Crystal; Functional; Remark; Result
ScNi2(111) [Fd-3m] with a Cs(111) [Im-3m] overlayer; r2SCAN+rVV10; -; "ideal work of separation (W_sep) 1.32 J/m²; shortest interatomic distance across the interface 3.52 Å; contact potential difference Φ(Cs) − Φ(ScNi2) -2.75 eV"
PaCl5(110) [C2/c] with an Ac(110) [Fm-3m] overlayer; r2SCAN+rVV10; this method failed a lab check: work of separation; ideal work of separation (W_sep) 1.42 J/m²
Ge2As2Te5(0001) [P-3m1] with a HfO2(101) [P42/nmc] overlayer; r2SCAN+rVV10; -; "ideal work of separation (W_sep) 0.350 J/m²; shortest interatomic distance across the interface 3.05 Å; interface dipole barrier 0.719 eV"
Pd(111) [Fm-3m] with a Fe3Al2Si4(010) [Cmcm] overlayer; r2SCAN+rVV10; -; "ideal work of separation (W_sep) 4.44 J/m²; shortest interatomic distance across the interface 2.23 Å"
P4/mmm PdHg(111) on Fm-3m PtSn2(110); r2SCAN+rVV10; -; "ideal work of separation (W_sep) 1.89 J/m²; shortest interatomic distance across the interface 2.57 Å; contact potential difference Φ(PdHg) − Φ(PtSn2) 0.07 eV"
BaTiF6(11-20) [R-3m] with a BeO2H2(001) [P212121] overlayer; r2SCAN+rVV10; -; "ideal work of separation (W_sep) 0.385 J/m²; shortest interatomic distance across the interface 1.74 Å; interface dipole barrier 0.440 eV"
Co(10-10) [P63/mmc] with a Pt(111) [Fm-3m] overlayer, lattice match 2; r2SCAN+rVV10; -; "ideal work of separation (W_sep) 4.82 J/m²; shortest interatomic distance across the interface 2.48 Å; contact potential difference Φ(Pt) − Φ(Co) 1.03 eV"
GaAs(100) [F-43m] with a Sb2AsS2(20-1) [C2/m] overlayer, lattice match 2; r2SCAN+rVV10; -; "ideal work of separation (W_sep) 0.626 J/m²; shortest interatomic distance across the interface 2.40 Å; interface dipole barrier -0.365 eV"